Simulation summary

## Cu4Se3 (Fd-3m)
DFT-r2SCAN results
convex hull distance ΔE$_{hull}$: 84 meV per atom
cohesive energy E$_{c}$: 3.42 eV atom⁻¹
DOS at the Fermi level: 0.21 per eV per atom
γ$_{bare}$: 3.43 mJ/(mol K²)
mass density: 6.21 g/cm³

## orthorhombic Ag$_{2}$AuGa (Pnma, No. 62)
DFT-r2SCAN results
convex hull distance ΔE$_{hull}$: 47 meV per atom
cohesive energy E$_{c}$: 3.07 eV atom⁻¹
DOS at the Fermi level: 0.23 per eV per atom
γ$_{bare}$: 2.20 mJ/(mol K²)
mass density: 11.35 g/cm³
ΔH$_{f}$ (incl. SOC): -0.072 eV atom⁻¹